Computed values

Compound; Symmetry; Functional; Remark; Result
O2Ti; P42/nmc, tetragonal; LDA; -; "conventional cell volume (6 atoms) 56.11 Å³; volume per atom 9.351 Å³"
C3V4; Cmmm, orthorhombic; SCAN+rVV10; -; "conventional cell volume (Z = 2) 137.1 Å³; volume per atom 9.790 Å³"
CaO4W; I41/a, tetragonal; MACE-MPA-0 (machine-learned potential); -; "conventional cell volume 328.9 Å³; number of atoms in the cell 24; volume per atom 13.71 Å³"
rhombohedral B2Mo; -; SevenNet-l3i5 (machine-learned potential); -; "conventional cell volume (hexagonal axes) 166.4 Å³; number of formula units Z 6"
AlGaPSb; R3m, rhombohedral; SevenNet-l3i5 (machine-learned potential); -; "conventional cell volume (hexagonal axes) 304.6 Å³; number of atoms in the cell 12"
B2Li3; R-3m, rhombohedral; r2SCAN+rVV10; -; "conventional cell volume (hexagonal axes, 15 atoms) 199.8 Å³; volume per atom 13.32 Å³"
FeNi5Zn2; I4/mmm; r²SCAN; -; "conventional cell volume 180.0 Å³; number of atoms in the cell 16"
AsFe3; Pm-3m, cubic; LDA; doubtful; conventional cell volume (Z = 1) 42.65 Å³
orthorhombic perovskite KNbO3; -; HSE06; -; "conventional cell volume (Z = 2) 129.5 Å³; volume per atom 12.95 Å³"
CaGa2O4; P21, monoclinic; r²SCAN; -; conventional cell volume (Z = 4) 377.4 Å³
MoRuSi; P-6m2, hexagonal; PBEsol; -; conventional cell volume (3 atoms) 41.18 Å³
BiSbTi2; P21, monoclinic; PBEsol; -; "conventional cell volume (Z = 2) 160.0 Å³; volume per atom 20.00 Å³"
FeLa2Te4; P21, monoclinic; r2SCAN+rVV10; -; conventional cell volume (Z = 2) 455.0 Å³
ottemannite S3Sn2; Pnma, orthorhombic; HSE06+D3; -; "conventional cell volume 445.8 Å³; number of formula units Z 4; volume per atom 22.29 Å³"
GeO4Ti; P-6m2, hexagonal; MACE-MPA-0 (machine-learned potential); -; "conventional cell volume (Z = 2) 276.7 Å³; volume per atom 23.06 Å³"
CaIrLa2; R-3m, rhombohedral; MS-PBEl; -; conventional cell volume (hexagonal axes, 12 atoms) 460.3 Å³
Sb2Sr; P21/m, monoclinic; PET-MAD-S 1.6 (machine-learned potential); -; "conventional cell volume 194.1 Å³; number of formula units Z 2"
InN3W; Pmc21, orthorhombic; PET-OMAD-S (machine-learned potential); -; "conventional cell volume 124.5 Å³; number of atoms in the cell 10"
Y5Sn3; P63/mcm; r²SCAN; -; "conventional cell volume 458.2 Å³; number of formula units Z 2; volume per atom 28.64 Å³"
Na2PdF6; Fm-3m; SevenNet-0+D3(BJ) (machine-learned potential); -; conventional cell volume (Z = 4) 493.2 Å³
CuTi3; Fm-3m, cubic; LDA; doubtful; "conventional cell volume (16 atoms) 228.9 Å³; volume per atom 14.31 Å³"
double perovskite AgBr6Cs2In; -; PET-OMAD-S (machine-learned potential); -; "conventional cell volume 1301 Å³; number of formula units Z 4"
H3Pr; Pnma, orthorhombic; r²SCAN; -; "conventional cell volume 168.3 Å³; number of atoms in the cell 16"
BaCaFP; P4/nmm, tetragonal; r2SCAN+SOC; -; "conventional cell volume 206.4 Å³; number of formula units Z 2"
LaTi2Si2; I4/mmm; PBE; -; "conventional cell volume 199.8 Å³; number of formula units Z 2"
SrPtZn2Sn; Imm2; r²SCAN; -; "conventional cell volume 218.4 Å³; number of atoms in the cell 10"
CuFNSc; P3m1, trigonal; MS2; -; "conventional cell volume (Z = 1) 59.11 Å³; volume per atom 14.78 Å³"
BiNb3; Pm-3n, cubic; r²SCAN; -; "conventional cell volume 153.4 Å³; number of formula units Z 2"
In2N2W; Pmm2, orthorhombic; r²SCAN; -; "conventional cell volume (30 atoms) 463.2 Å³; volume per atom 15.44 Å³"
Zr2TeS; Pmc21; r²SCAN; -; "conventional cell volume 180.7 Å³; number of atoms in the cell 8"
BaHgPb; P63/mmc, hexagonal; r²SCAN; -; conventional cell volume (Z = 2) 213.8 Å³
C4Ta3Zr; Pm-3m, cubic; optB88-vdW; -; "conventional cell volume 92.79 Å³; number of atoms in the cell 8; volume per atom 11.60 Å³"